Calculated properties

TaVMn (Imma) was studied in HSE12 (remark: doubtful: it relaxed to a cell whose proportions differ from the given one's by over 8%), where its average DOS within approximately ±0.2 eV of the Fermi level equals 0.313 states/eV per atom.
Within PBEsol, NiPt2 (I4/mmm) is found to have an average DOS within approximately ±0.2 eV of the Fermi level of 1.506 states/eV per atom, an average vF of 3.477 10⁵ m/s, a spin polarization near the Fermi level of -36.61 % and a maximum spin magnetic moment on a single atom of 0.796 μ_B.
V3WFe2 (P4/mmm) was studied in r²SCAN (remark: doubtful), where its average DOS within approximately ±0.2 eV of the Fermi level equals 0.736 states/eV per atom, its spin polarization near the Fermi level equals 24.75 % and its maximum spin magnetic moment on a single atom equals 2.101 μ_B.
NiPtAl2 (P4/mmm) was studied in r²SCAN+rVV10, where its average DOS within approximately ±0.2 eV of the Fermi level equals 0.408 states/eV per atom and its average vF equals 6.676 10⁵ m/s.